Computed values

At the HSE06 level, CaRhNiPb2 [I-4m2] shows a unit cell volume (Z = 2) of 223.0 Å³.

According to r2SCAN, monoclinic Ga2NaH7 [C2] has a cell volume of 341.4 Å³ and a number of atoms in the cell of 20.

At the r2SCAN level, hexagonal InAu2Y [P63/mmc] shows a cell volume V (8 atoms) of 173.8 Å³.

At the PET-OMat-S (machine-learned potential) level, orthorhombic LiSi [Immm] shows a unit cell volume of 153.1 Å³, a number of formula units Z of 4 and a volume per atom of 19.13 Å³.

At the MACE-MPA-0+D3(BJ) (machine-learned potential) level, CaIrO3-type Ga2O3 [Cmcm] shows a unit cell volume (20 atoms) of 187.3 Å³.

At the r2SCAN level, tetragonal ZnBeSeTe [I-4m2] shows a volume of the conventional unit cell of 725.9 Å³, a number of atoms in the cell of 32 and a volume per atom of 22.68 Å³.

According to HSEsol, monoclinic ScHgCsSe3 [P21/m] has a unit cell volume (Z = 2) of 355.2 Å³.

According to PET-OMat-S (machine-learned potential), rhombohedral Ga3InP2Sb2 [R3m] has a unit cell volume (hexagonal axes) of 641.3 Å³, a number of formula units Z of 3 and a volume per atom of 26.72 Å³.